Simulation summary

According to PBEsol, AsMg₂N₃ in Cmc2₁, orthorhombic has a conventional cell volume of 288.6 Å³ and a number of formula units Z of 4.

At the HSE06 level, PbO2 in I4/m shows a conventional cell volume of 417.6 Å³ and a number of atoms in the cell of 24.

At the r2SCAN level, Ga₂O₃ (gallium sesquioxide) in C2/c, monoclinic shows a conventional cell volume (Z = 8) of 419.2 Å³.

According to PET-MAD-S 1.6 (machine-learned potential), ScZrCu2Ga2 in P-6m2 has a conventional cell volume (Z = 1) of 99.92 Å³.

According to PBE+D3(BJ), SSeZr in C2/m, monoclinic has a conventional cell volume (12 atoms) of 277.9 Å³ and a volume per atom of 23.16 Å³.

According to r2SCANh, Ba₂F₂Fe₂OS₂ in I4/mmm, tetragonal has a conventional cell volume (Z = 2) of 324.4 Å³ and a volume per atom of 18.02 Å³.

At the PBEsol level, CCrNW in I4̄m2, tetragonal shows a conventional cell volume (Z = 4) of 150.1 Å³.

At the r2SCAN+SOC level, orthorhombic platinum monosilicide shows a conventional cell volume of 120.3 Å³ and a number of formula units Z of 4.